DFT results

According to DFT (r2SCAN), tetragonal SrAu12 in I4/mmm has a density of states at the Fermi level of 0.22 per eV per atom.
According to DFT (r2SCAN), tetragonal ordered VW0.5Mo2.5 in I4/mmm has a density of states at the Fermi level of 0.43 per eV per atom.